Within r2SCAN+rVV10, an In₂GeSe₄(201) slab in C2/m is found to have a γ_surf of 0.32 J m⁻².

Within r²SCAN, a Nb₄N₅(130) slab in I4/m is found to have a γ_surf of 1.40 J m⁻².

a Li₂AlF₅(001) slab in Cmcm was studied in r²SCAN, where its γ_surf equals 0.35 J m⁻².

Within PET-OMat-S (machine-learned potential), the (010) surface of Hf5ZrRu6 in Cmmm (20.5 Å film) is found to have a γ_surf of 2.17 J m⁻².

Within r2SCAN+rVV10, a Bi₂InTe₄(0001) slab in R3̄m is found to have a γ_surf of 0.17 J m⁻².

Within r2SCAN+rVV10, the (221) surface of Cd3Zn5Br16 in P2/m is found to have a γ_surf of 0.23 J m⁻².

Within r²SCAN, the (310) surface of Ag3Mg4F12 in Im-3 is found to have a γ_surf of 0.66 J m⁻².

an ilmenite-type CuVO₃(101̄7) slab in R3̄ was studied in r²SCAN, where its γ_surf equals 0.62 J m⁻².

Within r²SCAN, a Na₂Dy₂Cu₄Sc₂S₉(001) slab in C2/m is found to have a γ_surf of 0.44 J m⁻².

Within r²SCAN, the (010) surface of NaCdBS3 in Cc is found to have a γ_surf of 0.51 J m⁻².

The (001) facet of CaAl₂S₄ (calcium thioaluminate) in Fddd was studied in r²SCAN, where its γ_surf equals 0.46 J m⁻².

a BiRuS(111̄) slab in P2₁/c was studied in r²SCAN, where its γ_surf equals 1.00 J m⁻².

a CeCu₂Si₂(100) slab in I4/mmm (8.1 Å thick film) was studied in r²SCAN, where its γ_surf equals 1.76 J m⁻².

Within HSE, an Ag₃InSn₂(010) slab in Cmcm (8.5 Å thick film) (remark: doubtful: it includes the strain energy of another functional's geometry) is found to have a γ_surf of 0.70 J m⁻².

a Cr₂SbTe₆(112̄0) slab in P3̄1m (7.0 Å thick film) was studied in HSE (remark: not the ground state; doubtful: it includes the strain energy of another functional's geometry), where its γ_surf equals 0.53 J m⁻².

a Ca₃GeN₃(011̄2) slab in R3̄ was studied in r²SCAN, where its γ_surf equals 1.02 J m⁻².

Within r2SCAN+rVV10, a Ho₃ScO₆(213̄1) slab in R3̄ is found to have a γ_surf of 1.63 J m⁻².

Within r2SCAN+U, an α-manganese molybdate(010) slab is found to have a γ_surf of 0.36 J m⁻².

a LiAl₁₆Te₈S₁₆(201) slab in Cm was studied in r²SCAN, where its γ_surf equals 0.50 J m⁻².

Within r²SCAN, a HfZr₂C₂(010) slab in C2/m is found to have a γ_surf of 2.39 J m⁻².

Within r²SCAN, a Sc₄IrNi₂(0001) slab in R3̄m (7.2 Å thick film) is found to have a γ_surf of 1.06 J m⁻².

Within r²SCAN, a PdAu₆Tl(116) slab in I4/mmm is found to have a γ_surf of 0.77 J m⁻².

Within r²SCAN, the (0001) surface of Ta2CrB6 in P6/mmm is found to have a γ_surf of 2.26 J m⁻².

The (112) facet of Bi₂O₂Se (bismuth oxyselenide) in I4/mmm was studied in r²SCAN, where its γ_surf equals 0.47 J m⁻².

a LiBaBi(100) slab in P4/nmm (12.4 Å thick film) was studied in WC (remark: doubtful: it includes the strain energy of another functional's geometry), where its γ_surf equals 0.70 J m⁻².

Within r²SCAN, a Li₁₈Cd₁₁Sn₉SbHS₃₉(010) slab in P1 is found to have a γ_surf of 0.49 J m⁻².

The (101) surface of KSO2Br in Pmmn was studied in r2SCAN+rVV10, where its γ_surf equals 0.21 J m⁻².

The (331) surface of RhH2 in Fm-3m was studied in r²SCAN, where its γ_surf equals 0.98 J m⁻².

Within r²SCAN, an ordered Hf₀.₂₅Zr₀.₇₅Ru(101̄1) slab in R3̄m (terminated by half a plane of Zr, with Ru, Zr, Ru and Hf beneath) is found to have a γ_surf of 2.63 J m⁻².

The (101) surface of Sc4Mg3Ni in P4/mmm (ending in half a plane of Mg over Sc and Mg) was studied in r²SCAN, where its γ_surf equals 1.35 J m⁻².

a GeAs₄Te₇(101̄3) slab in P3̄m1 was studied in r²SCAN, where its γ_surf equals 0.20 J m⁻².

Within r²SCAN, an OsSiAsP(100) slab in Pnma is found to have a γ_surf of 1.50 J m⁻².